| formula | symmetry | system | functional | result | measured |
|---|---|---|---|---|---|
| Be2AlF7 | R-3 | - | r2SCAN+rVV10 | crystal density 2.43 g cm⁻³; formation energy ΔEcp relative to the most competing phases 16 meV per atom; cohesive energy of the solid 5.43 eV/atom | - |
| Fe2Si | Cmcm | - | r²SCAN | crystal density 6.71 g cm⁻³; cohesive energy of the solid 4.80 eV/atom; N(EF) 0.63 per eV per atom | Fe2Si (phase not stated): density 7 g/cm³ |
| Fe3RuSi4 | #65 | - | r²SCAN | total magnetic moment per atom 0.00 μB per atom | - |
| LiN3 | #166 | - | GGA-PBEsol | theoretical minimum direct band gap 4.117 eV | - |
| BeB2C2 | #57 | non-spin-polarized | GGA-PBE | ΔEf -0.07 eV/atom | - |
| LiCaGaF6 | #163 | - | r²SCAN | ΔEf -3.44 eV/atom | - |
| Hf3ZrN4 | #187 | - | GGA-PBEsol | stiffness matrix element C33 561.7 GPa; stiffness matrix element C44 136.4 GPa; Poisson's ratio νH in the Hill approximation 0.243; speed of sound (longitudinal, polycrystalline) 6.398 km s⁻¹; speed of sound (shear waves, polycrystal) 3.730 km s⁻¹; ΘD (elastic) 545.6 K | - |
| Ga3AlSn4O4(BO3)4 | #2 | - | r²SCAN | total magnetic moment per atom 0.00 μB per atom | - |